Fe₉O₁₀ in #2, face: (1 2 0) | r2SCAN+U | overpotential for water oxidation to O₂: 0.88 V | free energy change from *OH to *O: 2.11 eV | free energy of adsorption ΔG_ads of OH: 0.46 eV